Calculated properties

r²SCAN+rVV10 run on film of tetragonal PbTiO3(100) on tetragonal Hg2GeSe4(001) finished: work of separation (WoS) = 0.620 J/m², smallest cross-interface atomic separation = 2.25 Å, interface dipole Δ = 0.286 eV
r²SCAN+rVV10 run on film of cubic KMgF3(100) on cubic Ba2MgWO6(100) finished: work of separation (WoS) = 2.00 J/m², smallest cross-interface atomic separation = 1.94 Å, interface dipole Δ = 1.08 eV
r²SCAN+rVV10 run on film of cubic Ar(111) on anti-Ruddlesden-Popper Ca4P2O(001) finished: work of separation (WoS) = 0.129 J/m², smallest cross-interface atomic separation = 3.48 Å, interface dipole Δ = -0.338 eV
r²SCAN+rVV10 run on film of tetragonal TaO2(110) on monoclinic TaS3(10-1) finished: work of separation (WoS) = 0.545 J/m², smallest cross-interface atomic separation = 2.37 Å, work function difference (film minus the substrate) = -0.598 eV
r²SCAN+rVV10 run on film of MAX-phase Ti2AlN(0001) on cubic GaSb(111)A, lattice match 2 (remark: this method failed a lab check: work of separation) finished: work of separation (WoS) = 3.21 J/m²
r²SCAN+rVV10 run on R-3c Ba3W2O9(01-12) on Cmcm Ta3N5(001) finished: work of separation (WoS) = 0.956 J/m², smallest cross-interface atomic separation = 2.05 Å, interface dipole Δ = -0.859 eV
r²SCAN+rVV10 run on I4/mmm NbPd3(001) on I4/mcm SrS2(001) (remark: this method failed a lab check: work of separation) finished: work of separation (WoS) = 3.10 J/m²
r²SCAN+rVV10 run on film of cubic ZnSe(110) on cubic ZnS(110) finished: interfacial separation energy per unit area = 1.25 J/m², min. cross-interface atomic distance = 2.31 Å, interface dipole Δ = 0.05 eV
r²SCAN+rVV10 run on film of L-Mg2NF(101) on hexagonal CaP(10-10) finished: work of separation (WoS) = 1.28 J/m², smallest cross-interface atomic separation = 2.22 Å, interface dipole Δ = -0.343 eV
r²SCAN+rVV10 run on film of cubic HfN(100) on tetragonal Dy2O2Te(103) (remark: this method failed a lab check: work of separation) finished: work of separation (WoS) = 1.36 J/m²
r²SCAN+rVV10 run on SrHfO3(001)–Ir(111) interface (remark: this method failed a lab check: a work of adhesion's change between two substrates) finished: interfacial cleavage energy = 1.43 J/m², work of adhesion Wad (at most 2γ_metal) = 1.43 J/m², contact angle θ = 121 deg
r²SCAN+rVV10 run on film of hexagonal Zr(0001) on orthorhombic BiInO3(100) (remark: this method failed a lab check: work of separation) finished: work of separation (WoS) = 4.40 J/m²
r²SCAN+rVV10 run on film of hexagonal K3Bi(10-11) on cubic MnO(100) finished: work of separation (WoS) = 0.45 J/m², smallest cross-interface atomic separation = 2.64 Å, interface dipole Δ = -1.19 eV
r²SCAN+rVV10 run on film of hexagonal C(0001) on tetragonal SnO(001) (remark: this method failed a lab check: work of separation) finished: work of separation (WoS) = 0.264 J/m²
r²SCAN+rVV10 run on film of cubic Ar(110) on cubic BeSe(110) finished: work of separation (WoS) = 0.115 J/m², smallest cross-interface atomic separation = 3.50 Å, interface dipole Δ = -0.213 eV
r²SCAN+rVV10 run on film of bcc Li(100) on cubic NbC(100) finished: work of separation (WoS) = 1.64 J/m², smallest cross-interface atomic separation = 2.05 Å, work function difference (film minus the substrate) = -0.602 eV